At the r2SCAN+rVV10 level, the (010) surface of Fe5Ni in Cmmm, orthorhombic shows a surface energy per unit area of 2.68 J m-2.
At the DFT-r2SCAN level, Mn2CoB2 in Cmmm, orthorhombic shows a R(450 nm) of 47 %, a R(550 nm) of 51 %, a R(633 nm) of 53 % and a R(650 nm) of 54 %.